DFT results

Pt3Pr4Te (P63/mmc) by r²SCAN+rVV10 => unit-cell volume 448.5 Å³, number of formula units Z 2
GaAlP2 (P3m1) by GFN1-xTB (tight binding) => volume of the unit cell 263.6 Å³, number of formula units Z 3
PbMg4Ba4Ge3 (I4mm) by PET-OMAD-S (machine-learned potential) => volume of the conventional unit cell 700.8 Å³, number of atoms in the cell 24
Pt3Co4Mn3 (P3m1) by vdW-DF2 (remark: doubtful: the run may have ended in a false, metastable or unconverged electronic or spin state) => volume of the conventional unit cell 137.7 Å³, number of atoms in the cell 10, volume per atom 13.77 Å³
Ir2CuCr3Zr6 (Cmmm) by r2SCAN meta-GGA => volume of the unit cell 422.5 Å³, number of formula units Z 2, volume per atom 17.61 Å³
HgS2 (Pa-3) by DFT (PBEsol) => cell volume V 252.6 Å³, number of atoms in the cell 12
CuMgO3 (R-3) by DFT (PBE) => cell volume (hexagonal axes, Z = 6) 303.5 Å³
ordered GaAs0.5P0.5 (P-4m2) by HSE06 hybrid DFT => cell volume V (8 atoms) 173.0 Å³, volume per atom 21.63 Å³
Ag2Re4O13 (I4/mmm) by r2SCAN meta-GGA => conventional cell volume 463.2 Å³, number of atoms in the cell 38
Ag2In2SSe3 (C2) by HISS => volume of the unit cell 431.2 Å³, number of formula units Z 2
Zn3Se2 (P4mm) by PET-OMat-S (machine-learned potential) => cell volume (Z = 1) 156.3 Å³
Cd2SeTe (P3m1) by r2SCAN meta-GGA => volume of the conventional unit cell 128.1 Å³, number of formula units Z 1, volume per atom 32.03 Å³
CaCP2 (R-3m) by DFT (PBEsol) => unit cell volume (hexagonal axes) 315.3 Å³, number of atoms in the cell 12
LuNi3Zn2 (P6/mmm) by r2SCAN meta-GGA => cell volume 84.00 Å³, number of atoms in the cell 6
Bi2Pb4Te (R-3m) by r2SCAN meta-GGA => cell volume V (hexagonal axes) 738.6 Å³, number of atoms in the cell 21
PbRu2Th2 (Cmmm) by r2SCAN meta-GGA => volume of the conventional unit cell 239.6 Å³, number of atoms in the cell 10
CrTaV2C4 (C2/m) by DFT (PBEsol) => unit cell volume (Z = 2) 148.9 Å³
V3ZrO9 (C2) by r²SCAN+U => unit cell volume 354.4 Å³, number of formula units Z 2
IrNaCs2F6 (Fm-3m) by r²SCAN+rVV10 => unit cell volume 652.4 Å³, number of formula units Z 4
Ti2MgO4 (Fd-3m) by r2SCAN meta-GGA => volume of the unit cell 610.4 Å³, number of formula units Z 8
Cs2NaTlF6 (Fm-3m) by HSEsol => unit cell volume 712.8 Å³, number of atoms in the cell 40
BiAlScLiO6 (R3) by AM05 => volume of the unit cell (hexagonal axes, Z = 3) 335.7 Å³
CuCr3 (Cmmm) by r2SCAN meta-GGA => volume of the unit cell 91.06 Å³, number of formula units Z 2
WN (P63/mmc) by r2SCAN meta-GGA => volume of the unit cell 81.07 Å³, number of formula units Z 4
Sc8GeAs3Se4 (R-3m) by r2SCAN meta-GGA => volume of the conventional unit cell (hexagonal axes, Z = 3) 988.3 Å³
ordered CdS0.5Se0.5 (P3m1) by r2SCAN meta-GGA => cell volume V (4 atoms) 108.0 Å³
Cr2PbCaO6 (Imm2) by r2SCAN meta-GGA => unit-cell volume (20 atoms) 218.4 Å³
Nb3Zn2 (I4/mmm) by DFT (PBEsol) => volume of the unit cell (10 atoms) 163.4 Å³
Ga4Ag4Ca3 (Immm) by r2SCAN meta-GGA => unit cell volume 471.5 Å³, number of atoms in the cell 22
Ag2SrBaSbAs (C2/m) by r2SCAN meta-GGA => cell volume 677.5 Å³, number of atoms in the cell 24
MnLi2O2 (Immm) by r2SCAN meta-GGA (remark: not the ground state; doubtful: the run may have ended in a false, metastable or unconverged electronic or spin state) => volume of the unit cell 97.78 Å³, number of formula units Z 2
Sn3CuHf5 (P63/mcm) by r2SCAN meta-GGA => volume of the unit cell (18 atoms) 366.5 Å³